Formula; Space group; Theory; Result
ScMn3P2; C2/m; DFT (r2SCAN); "unit cell volume 492.8 Å³; number of atoms in the cell 36"
Ru2Ag3As5; P2_1/c; r2SCAN+rVV10; "unit cell volume 1398 Å³; number of atoms in the cell 80"
Cu2AuInTiSe4; P-42m; DFT (r2SCAN); "unit cell volume 224.8 Å³; number of atoms in the cell 9"
SnSiC2; P6_3mc; PET-MAD-S 1.6 (machine-learned potential); "unit cell volume 105.3 Å³; number of formula units Z 2"